| compound | symmetry | functional | remark | result |
|---|---|---|---|---|
| MgCd$_{2}$TeSe$_{2}$ | Cmc2$_{1}$, orthorhombic | r2SCAN+rVV10 | - | unit cell volume (24 atoms) 713.3 Å³; volume per atom 29.72 Å³ |
| Cd$_{2}$SeTe | Cm, monoclinic | PET-OMAD-S (machine-learned potential) | - | unit-cell volume 248.9 Å³; number of formula units Z 2; volume per atom 31.12 Å³ |
| Nb$_{5}$P$_{4}$ | I4/m, tetragonal | r2SCAN | - | cell volume 321.8 Å³; number of atoms in the cell 18 |
| CoMo(OH)$_{6}$ | P2$_{1}$, monoclinic | r2SCAN+U+rVV10 | - | conventional cell volume (28 atoms) 220.9 Å³; volume per atom 7.890 Å³ |
| HfZrO$_{4}$ | Pc, monoclinic | MACE-MPA-0 (machine-learned potential) | - | conventional cell volume (12 atoms) 138.5 Å³ |
| InTaS$_{4}$ | P2/c, monoclinic | r2SCAN+rVV10 | - | unit-cell volume 255.6 Å³; number of formula units Z 2 |
| rock-salt RbCl | - | PET-OMat-S (machine-learned potential) | - | unit cell volume 301.1 Å³; number of atoms in the cell 8; volume per atom 37.64 Å³ |
| LaYCu$_{2}$In$_{6}$ | Amm2, orthorhombic | HISS+SOC | - | unit cell volume 463.4 Å³; number of formula units Z 2; volume per atom 23.17 Å³ |
| Cs$_{2}$CuTlF$_{6}$ | Fm-3m, cubic | PBEsol | doubtful | cell volume (40 atoms) 681.6 Å³ |
| Hf$_{2}$Si$_{3}$C$_{3}$Sn$_{2}$ | R3m, rhombohedral | LDA | - | cell volume V (hexagonal axes, Z = 3) 479.2 Å³ |
| SrLaAsS | R3m, rhombohedral | r2SCAN | - | volume of the conventional unit cell (hexagonal axes, Z = 3) 348.8 Å³ |
| Li$_{2}$CdTl | F-43m, cubic | r2SCAN | - | unit cell volume 312.3 Å³; number of formula units Z 4 |